DFT results

La2Rh2In [P4/mbm]
functional: r2SCAN
theoretical density: 8.50 g/cm^3
energy relative to the most stable decomposition products: 37 meV/atom
cohesive energy (E_coh): 5.01 eV/atom
Fermi-level density of states: 0.56 per eV per atom

Au3Ag2 [Immm]
functional: r2SCAN
lowest optical phonon frequency at Γ (imaginary shown as negative): 47.83 cm⁻¹

tetragonal ZnVNb6 [I4/mmm]
functional: r2SCAN
volume per atom: 17.1 Å3/atom

Sr2Mg4Zn3Ga [P-4m2]
functional: r2SCAN
electric field gradient Vzz at Sr: 0.96 ×10²¹ V/m²
asymmetry parameter of the electric field gradient at Sr: 0.65
unsigned quadrupole coupling constant (QCC) of Sr: 7.12 MHz
highest Sr NQR frequency: 1.14 MHz
electric field gradient Vzz at Ga: -5.07 ×10²¹ V/m²
asymmetry parameter of the electric field gradient at Ga: 0.00

R3m BaTiO3(11-20) on Pm-3m SrZrO3(110)
functional: r2SCAN+rVV10 with HSE06 band edges
VBO (BaTiO3 relative to SrZrO3): -0.0353 eV
CBO (BaTiO3 relative to SrZrO3): -1.22 eV

trigonal Ga5InP2Sb4 [P3m1], +0.75% biaxial strain in the (0001) plane
functional: SOGGA
strain energy Es: 1.026 meV/atom
mean in-plane normal stress in the tension-positive convention: 0.925 GPa

monoclinic UNa2GeTe4 [P2/m]
functional: r2SCAN+rVV10
net spin moment: 0.25 μB per atom

monoclinic boron nitride (BN) [Pm]
functional: HSE06
theoretical bandgap energy: 2.11 eV
lab value: BN (h-BN, P63/mmc): band gap 5.9 eV (approximate)

Hf4Fe4Cu2Rh2AlIn3 [Fmm2], +0.5% biaxial strain in the (001) plane
functional: PBEsol
volume per atom: 15.2 Å3/atom

tetragonal Zn3TaTi4 [P4/mmm]
functional: r2SCAN
avg. Bader vol. (Ti): 12.2 Å3
avg. Bader vol. (Ta): 22.8 Å3
avg. Bader vol. (Zn): 19.0 Å3

trigonal Ti6N [P-31m]
functional: r2SCAN
heat of formation: -0.60 eV/atom

Hf2Pd2Ga3 [C2/m]
functional: r2SCAN
per-atom electron population of the occupied Hf(5d) states: 2.9
normalized first moment of the occupied Hf 5d projected density of states about EF: -2.46 eV
per-atom electron population of the occupied Pd(4d) states: 9.2
normalized first moment of the occupied Pd 4d projected density of states about EF: -3.82 eV
per-atom electron population of the occupied Ga(4s) states: 1.0
normalized first moment of the occupied Ga 4s projected density of states about EF: -7.51 eV

LaNi2B2C [I4/mmm], neutral B vacancy, B-rich
functional: r2SCAN
E_f (unrelaxed): 2.96 eV
change in total magnetization: 0.0 μB

monoclinic ZnMgGe2O6 [C2/c]
functional: r2SCAN
lattice vibrational free energy at 50 K: 74 meV/atom
lattice vibrational free energy at 100 K: 73 meV/atom
lattice vibrational free energy at 200 K: 65 meV/atom
lattice vibrational free energy at 298 K: 51 meV/atom
lattice vibrational free energy at 600 K: -29 meV/atom
lattice vibrational free energy at 1000 K: -188 meV/atom

AgTa2F11 [Ibam]
functional: r2SCAN
hole effective mass along the c axis: 16 m0
hole effective mass along b: 31 m0

AlZr3Si2Se3 [Pmmn]
functional: r2SCAN
bulk modulus B: 112 GPa

(110) monoclinic V4Ba12O19 surface [C2/m]
functional: r2SCAN
surface energy: 0.61 J/m²

PNO [I212121]
functional: HSE06
volume per atom: 12.7 Å3/atom

PbGe4SiN8 [I-4], +0.8% uniaxial strain along [001]
functional: r2SCAN
strain energy Es: 0.319 meV/atom
σ_uniaxial (tensile > 0): 1.199 GPa

CoAg2PdIn2 [P3m1]
functional: PBEsol
heat of formation: -0.04 eV/atom

orthorhombic Pt3NiV2 [Pmm2]
functional: r2SCAN
partial DOS of V 3d states at EF per eV and V atom: 1.03
partial DOS of Ni 3d states at EF per eV and Ni atom: 0.59
partial DOS of Pt 5d states at EF per eV and Pt atom: 0.27

HfNb2Te6 [C2/m]
functional: r2SCAN+rVV10
electronic density of states N(EF) with SO coupling: 0.28 per eV per atom

orthorhombic GaAlN2 [Pmc21]
functional: HSE06+BSE
BSE refractive index at 589 nm: 2.326

rhombohedral Zr2HfC [R-3m]
functional: r2SCAN
theoretical density: 8.34 g/cm^3
energy relative to the most stable decomposition products: 38 meV/atom
cohesive energy (E_coh): 6.88 eV/atom
Fermi-level density of states: 0.50 per eV per atom